First-principles data

At the r²SCAN level, Sc5Sn3Si (space group No. 193) shows an energy above the convex hull of 0.0 meV per atom, a cohesive energy E_c of 4.61 eV/atom, a DOS at the Fermi level of 0.54 per eV per atom, an unenhanced Sommerfeld coefficient γ of 11.43 mJ/(mol K²), a ρ of 5.13 g cm⁻³ and a formation energy E_f calculated with spin–orbit coupling (SOC) of -0.772 eV/atom.

According to r²SCAN, GdY3Ag4 (space group No. 123) has an energy above the convex hull of 1 meV per atom, a cohesive energy E_c of 3.79 eV/atom, a DOS at the Fermi level of 0.56 per eV per atom, an unenhanced Sommerfeld coefficient γ of 10.56 mJ/(mol K²) and a ρ of 7.40 g cm⁻³.

According to PBEsol+DMFT, BaCu3O4 (space group No. 65) (uniaxial strain ε = +4.5% along [001]) has an electronic specific-heat coefficient γ of 24.800 mJ/(mol K²).

According to r²SCAN, harmonic, at constant volume, Ti2CN (space group No. 166) has a C_v (r2SCAN, harmonic, T = 298 K) of 70.4 J/(mol K).

At the PBEsol+DMFT level, Rh2PdZn3 (space group No. 123) (at a pressure of 12 GPa) shows an electronic specific-heat coefficient γ of 5.514 mJ/(mol K²).

At the PBEsol+DMFT level, FeN (space group No. 139) shows an electronic specific-heat coefficient γ of 72.52 mJ/(mol K²).

According to r²SCAN, Ca4NF5 (space group No. 71) has a vibrational entropy S_vib at T = 50 K of 10 J/(mol K), a vibrational entropy S_vib at T = 100 K of 52 J/(mol K), a vibrational entropy S_vib at T = 200 K of 153 J/(mol K), a vibrational entropy S_vib at T = 298 K of 234 J/(mol K), a vibrational entropy S_vib at T = 600 K of 395 J/(mol K) and a vibrational entropy S_vib at T = 1000 K of 520 J/(mol K).

According to PBEsol+DMFT, MoCu2 (space group Cmcm) (on the lattice of TiCu2) has an electronic specific-heat coefficient γ of 7.047 mJ/(mol K²).

At the r²SCAN level, Ba3Nb2O7 (space group I4/mmm) shows a vibrational entropy S_vib at T = 50 K of 24 J/(mol K), a vibrational entropy S_vib at T = 100 K of 82 J/(mol K), a vibrational entropy S_vib at T = 200 K of 196 J/(mol K), a vibrational entropy S_vib at T = 298 K of 288 J/(mol K), a vibrational entropy S_vib at T = 600 K of 478 J/(mol K) and a vibrational entropy S_vib at T = 1000 K of 625 J/(mol K).

At the r²SCAN+rVV10 level, Sr4AuBi2Sb2 (space group No. 12) shows an energy above the convex hull of 114 meV per atom, a cohesive energy E_c of 3.41 eV/atom, a DOS at the Fermi level of 0.09 per eV per atom, an unenhanced Sommerfeld coefficient γ of 1.80 mJ/(mol K²), a ρ of 6.41 g cm⁻³ and a formation energy E_f calculated with spin–orbit coupling (SOC) of -0.930 eV/atom.

According to r²SCAN, ZrTi5Al3 (space group P63/mcm) has an energy above the convex hull of 34 meV per atom, a cohesive energy E_c of 4.77 eV/atom, a DOS at the Fermi level of 1.02 per eV per atom, an unenhanced Sommerfeld coefficient γ of 21.60 mJ/(mol K²) and a ρ of 4.40 g cm⁻³.

According to r²SCAN, MnCoNiIn (space group No. 216) has an energy above the convex hull of 62 meV per atom, a cohesive energy E_c of 3.91 eV/atom, a DOS at the Fermi level of 0.32 per eV per atom, an unenhanced Sommerfeld coefficient γ of 3.00 mJ/(mol K²) and a ρ of 8.80 g cm⁻³.

At the r²SCAN level, Bi4Ir6O19 (space group No. 197) shows a vibrational entropy S_vib at T = 50 K of 99 J/(mol K), a vibrational entropy S_vib at T = 100 K of 229 J/(mol K), a vibrational entropy S_vib at T = 200 K of 476 J/(mol K), a vibrational entropy S_vib at T = 298 K of 679 J/(mol K), a vibrational entropy S_vib at T = 600 K of 1116 J/(mol K) and a vibrational entropy S_vib at T = 1000 K of 1467 J/(mol K).

At the r²SCAN level, TiCo2Cu (space group No. 123) shows an energy above the convex hull of 85 meV per atom, a cohesive energy E_c of 4.63 eV/atom, a DOS at the Fermi level of 0.34 per eV per atom, an unenhanced Sommerfeld coefficient γ of 3.20 mJ/(mol K²) and a ρ of 8.17 g cm⁻³.

At the r²SCAN+rVV10 level, amorphous As26In17Se57 (remark: a learned potential made the glass) shows a vibrational entropy at 300 K of 5.02 k_B per atom and a phonon zero-point energy of 24.9 meV per atom.

At the r²SCAN level, half-Heusler YPdSb (space group No. 216) shows a constant-volume heat capacity at 50 K of 27.9 J/(mol K), a constant-volume heat capacity at 100 K of 55.5 J/(mol K), a constant-volume heat capacity at 200 K of 69.0 J/(mol K), a constant-volume heat capacity at 298 K of 72.3 J/(mol K), a constant-volume heat capacity at 600 K of 74.1 J/(mol K) and a constant-volume heat capacity at 1000 K of 74.7 J/(mol K).

According to r²SCAN, ScCuP2 (space group No. 129) has an energy above the convex hull of 42 meV per atom, a cohesive energy E_c of 4.56 eV/atom, a DOS at the Fermi level of 0.19 per eV per atom, an unenhanced Sommerfeld coefficient γ of 1.84 mJ/(mol K²) and a ρ of 4.72 g cm⁻³.

At the PBEsol+DMFT level, BaCoGa6 (space group P4/mmm) shows an electronic specific-heat coefficient γ of 11.232 mJ/(mol K²).

At the r²SCAN+rVV10 level, glassy HZO (Zr:Hf = 67:33) (remark: a learned potential made the glass) shows a vibrational entropy at 300 K of 2.31 k_B per atom and a phonon zero-point energy of 68.1 meV per atom.

At the r²SCAN level, LuPd2Ge (space group No. 62) shows an energy above the convex hull of 0.0 meV per atom, a cohesive energy E_c of 5.01 eV/atom, a DOS at the Fermi level of 0.28 per eV per atom, an unenhanced Sommerfeld coefficient γ of 2.64 mJ/(mol K²) and a ρ of 10.86 g cm⁻³.

At the PBEsol+DMFT level, a free-standing 2D crystal of CoTeBr (space group No. 59) (1 layer thick) shows an electronic specific-heat coefficient γ of 3.147 mJ/(mol K²).

At the r²SCAN level, CsCl-type CoGa shows a constant-volume heat capacity at 50 K of 8.4 J/(mol K), a constant-volume heat capacity at 100 K of 27.4 J/(mol K), a constant-volume heat capacity at 200 K of 42.2 J/(mol K), a constant-volume heat capacity at 298 K of 46.2 J/(mol K), a constant-volume heat capacity at 600 K of 49.0 J/(mol K) and a constant-volume heat capacity at 1000 K of 49.6 J/(mol K).

According to PET-MAD, harmonic, on a structure that the potential relaxed and DFT didn't, Sr2Mg3O5 (space group No. 59) has a first phononic band gap edge ratio from a machine-learned interatomic potential (upper/lower, 1 when there is no gap) of 1, a MLIP zero-point energy E_ZPE of 61.7 meV per atom and a vibrational entropy at 298 K from a machine-learning potential of 195 J/(mol K).

According to r²SCAN, Ti3P (space group No. 82) has an energy above the convex hull of 16 meV per atom, a cohesive energy E_c of 5.27 eV/atom, a DOS at the Fermi level of 0.62 per eV per atom, an unenhanced Sommerfeld coefficient γ of 5.88 mJ/(mol K²) and a ρ of 4.72 g cm⁻³. In experiments on Ti3P (P42/n), the density is 4.64 g/cm³ (X-ray).